1. Y6PSe5 (space group C2/m): r2SCAN reflectance (450 nm) 10 %, reflectance (550 nm) 34 %, reflectance (633 nm) 59 %, reflectance (650 nm) 62 %
2. CoCuTe$_4$ (space group C2/m, monoclinic): r2SCAN reflectance (450 nm) 57 %, reflectance (550 nm) 61 %, reflectance (633 nm) 61 %, reflectance (650 nm) 61 %
3. BaCa$_3$Mg$_4$ (space group P4/mmm, tetragonal): r2SCAN reflectance (450 nm) 56 %, reflectance (550 nm) 57 %, reflectance (633 nm) 57 %, reflectance (650 nm) 57 %
4. SiZr$_2$ (space group P$\bar{6}$2m, hexagonal): r2SCAN reflectance (450 nm) 38 %, reflectance (550 nm) 53 %, reflectance (633 nm) 63 %, reflectance (650 nm) 62 %